As measured, NiFe2O4 (trevorite, Fd-3m) has a refractive index of 2.3 (at 589 nm). We ran r2SCAN+U with independent particles and HSE06's gap, at long wavelengths on inverse spinel nickel ferrite (Imma) (gap: HSE06, wavelength: 589, thickness: 500) and found that its long-wavelength refractive index (IPA) is 2.26 and its long-wavelength birefringence in the independent-particle approximation is 0.070.
We ran r2SCAN with independent particles and HSE06's gap, at long wavelengths on magnesium tetraphosphide (P21/c) (gap: HSE06, wavelength: 589, thickness: 500) and found that its long-wavelength refractive index (IPA) is 3.02 and its long-wavelength birefringence in the independent-particle approximation is 0.213.